{"compound": "Zr2Nb4Mo2Si3Ge", "space_group": "C2, monoclinic", "method": "N12", "unit cell volume [Å³]": 396.2, "number of formula units Z": 2}
{"compound": "Ag2In2Se3S", "space_group": "C2, monoclinic", "method": "SevenNet-0 (machine-learned potential)", "unit cell volume (16 atoms) [Å³]": 449.6, "volume per atom [Å³]": 28.10}
{"compound": "Sc5Pd6In", "space_group": "Immm, orthorhombic", "method": "DFT (r2SCAN)", "unit cell volume [Å³]": 426.0, "number of atoms in the cell": 24}
{"compound": "Ba12AlZn2", "space_group": "I4/m, tetragonal", "method": "PET-OMAD-S (machine-learned potential)", "unit cell volume (Z = 2) [Å³]": 1416, "volume per atom [Å³]": 47.20}
{"compound": "NbWAlC", "space_group": "P6_3mc, hexagonal", "method": "PET-OMAD-S (machine-learned potential)", "unit cell volume (8 atoms) [Å³]": 109.6}
{"compound": "HfTi3O8", "space_group": "P-4m2, tetragonal", "method": "DFT (PBEsol)", "unit cell volume [Å³]": 119.4, "number of atoms in the cell": 12}
{"compound": "Nb3VZn2C2", "space_group": "P3m1", "method": "TPSS", "unit cell volume [Å³]": 111.7, "number of formula units Z": 1}
{"compound": "BeInAlS4", "space_group": "I-4, tetragonal", "method": "DFT (r2SCAN)", "unit cell volume (Z = 2) [Å³]": 293.7}
{"compound": "HoAgSe2", "space_group": "I4_1md, tetragonal", "method": "DFT (r2SCAN)", "unit cell volume [Å³]": 390.1, "number of atoms in the cell": 16, "volume per atom [Å³]": 24.38}
{"compound": "NaCaCdSb", "space_group": "F-43m", "method": "DFT (PBEsol)", "unit cell volume [Å³]": 421.1, "number of formula units Z": 4}
{"compound": "CuSO4", "space_group": "F-43m", "method": "DFT (PBE)", "unit cell volume (24 atoms) [Å³]": 494.7}
{"compound": "TiNbSn2As2", "space_group": "P4mm", "method": "PET-MAD-S 1.6 (machine-learned potential)", "unit cell volume [Å³]": 119.7, "number of atoms in the cell": 6}
{"compound": "HfTi2Ni3Sn3", "space_group": "Imm2, orthorhombic", "method": "SevenNet-0 (machine-learned potential)", "unit cell volume [Å³]": 325.4, "number of formula units Z": 2}
{"compound": "Ba2SnSi2O8", "space_group": "P4bm, tetragonal", "method": "MACE-MPA-0 (machine-learned potential)", "unit cell volume (Z = 2) [Å³]": 407.3}
{"compound": "In3Al4As7", "space_group": "R3m", "method": "hybrid DFT (HSE06)", "unit cell volume (hexagonal axes) [Å³]": 1059, "number of atoms in the cell": 42}
{"compound": "RuO2", "space_group": "Pa-3", "method": "OFR2", "unit cell volume (12 atoms) [Å³]": 112.8}